When NiMn2I6 (C2/m) is calculated with r2SCAN+U+rVV10, the in-plane electron mass is 2.5 m_e, the electron effective mass mn* (density of states) is 4.5 m_e, the 300 K effective density of conduction-band states NC is 2.4e+20 cm^-3, the energy offset of the next same-spin conduction band is 0.02 eV, the spin splitting between the conduction band edges is 1.21 eV and the effective mass of a hole (m*h) is 1.2 m_e. When PaCl3 (Cmcm, orthorhombic) is calculated with r2SCAN+rVV10, the in-plane electron mass is 1.3 m_e, the electron effective mass mn* (density of states) is 7.4 m_e, the 300 K effective density of conduction-band states NC is 5e+20 cm^-3, the energy offset of the next same-spin conduction band is 0.00 eV, the effective mass of a hole (m*h) is 36 m_e and the in-plane mh* is 24 m_e. When C6H4KNO3 (P2_1/c, monoclinic) is calculated with r2SCAN+rVV10, the in-plane electron mass is 16 m_e, the electron effective mass mn* (density of states) is 10 m_e, the 300 K effective density of conduction-band states NC is 8.5e+20 cm^-3, the splitting between the lowest and second-lowest conduction bands is 0.00 eV, the effective mass of a hole (m*h) is 17 m_e and the in-plane mh* is 15 m_e. When NpH2F4 (P2/m, monoclinic) is calculated with r2SCAN+rVV10, the in-plane electron mass is 6.3 m_e, the electron effective mass mn* (density of states) is 7.7 m_e, the 300 K effective density of conduction-band states NC is 5.3e+20 cm^-3, the energy offset of the next same-spin conduction band is 0.15 eV, the spin splitting between the conduction band edges is 1.04 eV and the effective mass of a hole (m*h) is 6.3 m_e. When Tl2CoCl2F2 (C2/m, monoclinic) is calculated with r2SCAN+U+rVV10, the in-plane electron mass is 8.2 m_e, the electron effective mass mn* (density of states) is 11 m_e, the 300 K effective density of conduction-band states NC is 9e+20 cm^-3, the energy offset of the next same-spin conduction band is 0.39 eV, the effective mass of a hole (m*h) is 2.0 m_e and the in-plane mh* is 1.6 m_e.